Task: estimate the r2SCAN with hybrid band edges result for a-Ge0.7Y0.3O1.85/GaN (remark: a learned potential made the glass).
Answer: hole barrier 1.541 eV

Task: estimate the r2SCAN with HSE06 band edges result for a crystalline Pt3Ta/a-Al2O3 stack, with 7 O/nm² at the interface (remark: a learned potential made the glass; doubtful).
Answer: hole barrier 2.559 eV

Task: estimate the r2SCAN with HSE06 band edges result for an Al/a-HfSiO4 stack (remark: a learned potential made the glass; doubtful).
Answer: hole barrier 4.87 eV

Task: estimate the r2SCAN with hybrid band edges result for amorphous La0.6Ba0.4O1.3 on 4H-SiC (remark: a learned potential made the glass).
Answer: hole barrier 1.771 eV

Task: estimate the r2SCAN with HSE06 band edges result for a Zr3Pt/a-ZrO2 stack (remark: a learned potential made the glass; doubtful).
Answer: hole barrier 4.245 eV

Task: estimate the r2SCAN with HSE06 band edges result for a Ba/a-ZrO2 stack (remark: a learned potential made the glass; doubtful).
Answer: hole barrier 4.32 eV

Q: What does r2SCAN with HSE06 band edges give for a CoZr/a-Al2O3 stack (remark: a learned potential made the glass; doubtful)?
A: The hole barrier is 4.71 eV.

Task: estimate the r2SCAN with hybrid band edges result for a-Be0.6Ga0.4O1.2/4H-SiC (remark: a learned potential made the glass).
Answer: hole barrier 2.822 eV

Q: What does r2SCAN with HSE06 band edges give for a crystalline MoZr/a-HfO2 stack (remark: a learned potential made the glass; doubtful)?
A: The hole barrier is 4.285 eV.

Q: What does r2SCAN with HSE06 band edges give for a Mo3Al/a-Al2O3 stack (remark: a learned potential made the glass; doubtful)?
A: The hole barrier is 4.514 eV.

Q: What does r2SCAN with hybrid band edges give for a-Hf0.8Mg0.2O1.1N0.47/GaN (remark: a learned potential made the glass)?
A: The hole barrier is 0.04 eV.

Q: What does r2SCAN with HSE06 band edges give for crystalline Zr3HfC4 on amorphous HfO2 (remark: a learned potential made the glass; doubtful)?
A: The hole barrier is 3.373 eV.

Q: What does r2SCAN with hybrid band edges give for a-BaO/GaN (remark: a learned potential made the glass)?
A: The hole barrier is -0.112 eV.

Task: estimate the r2SCAN with HSE06 band edges result for a Mg3Ca/a-HfO2 stack (remark: a learned potential made the glass; doubtful).
Answer: hole barrier 4.601 eV

Task: estimate the r2SCAN+rVV10 with HSE06 band edges result for R-3 Ba2BiSbO6(10-11) covered by P6_3/mmc Hf(10-10) (remark: this method failed a lab check: a barrier's change between two metals on one substrate).
Answer: hole barrier 2.47 eV

Q: What does r2SCAN with HSE06 band edges give for crystalline Hf on amorphous HfSiO4 (remark: a learned potential made the glass; doubtful)?
A: The hole barrier is 4.849 eV.

Task: estimate the r2SCAN with hybrid band edges result for a-Ti0.9Si0.1O2/WSe2 monolayer (remark: a learned potential made the glass; this method failed its lab check).
Answer: hole barrier 3.514 eV

Q: What does r2SCAN+rVV10 with HSE06 band edges give for P-1 HfZrO4(101) [baddeleyite (-101)] covered by P-62m Pd2Si(10-10) (remark: this method failed a lab check: a barrier's change between two metals on one substrate)?
A: The hole barrier is 3.84 eV.

Task: estimate the r2SCAN with HSE06 band edges result for a Pt3Ca/a-Al2O3 stack (remark: a learned potential made the glass; doubtful).
Answer: hole barrier 4.32 eV

Task: estimate the r2SCAN with HSE06 band edges result for Mo3W on amorphous ZrO2 (remark: a learned potential made the glass; doubtful).
Answer: hole barrier 3.926 eV

Q: What does r2SCAN with HSE06 band edges give for a Ti3Mn/a-HfSiO4 stack (remark: a learned potential made the glass; doubtful)?
A: The hole barrier is 4.869 eV.

Experimentally, Ni on ZrO2 has a Schottky barrier for holes of 3.76 eV (single crystal, (001) face, yttria-stabilised substrate, 0.5 monolayer Al at interface, XPS).
Task: estimate the r2SCAN with HSE06 band edges result for crystalline Ni on amorphous ZrO2 (remark: a learned potential made the glass; doubtful).
Answer: hole barrier 3.353 eV